CaCoIrP2 in #119 by DFT-r2SCAN → states at the Fermi level 0.33 per eV per atom
Tb2Ti3Si4 in #92 by DFT-r2SCAN → states at the Fermi level 0.61 per eV per atom
Ti3Rh2Sn3 in P-62m by DFT-r2SCAN → states at the Fermi level 0.67 per eV per atom
Mn4FeGe3 in #162 by DFT-r2SCAN → states at the Fermi level 0.38 per eV per atom